When hexagonal Cs3Ag [P63/mcm] (spin-orbit: if heavy) is calculated with r²SCAN, the Allen-Dynes logarithmic average frequency ω_ln (r2SCAN, any SOC correction included) is 2.1 meV and the λ × mean-squared phonon energy is 2 meV².
We ran r²SCAN on tetragonal LaNi2Si2 [P4/nmm] (spin-orbit: if heavy) and found that its Allen-Dynes logarithmic average frequency ω_ln (r2SCAN, any SOC correction included) is 17.7 meV, its London magnetic penetration depth of the defect-free crystal (r2SCAN plus any SOC correction) is 56 nm, its ξ_0 (clean limit, r2SCAN + any SOC correction) is 257 nm, its r2SCAN Fermi-surface spread of the superconducting gap Δ_k, including any spin-orbit correction is 28 % and its λ⟨ω²⟩ (r2SCAN, with any SOC correction) is 262 meV².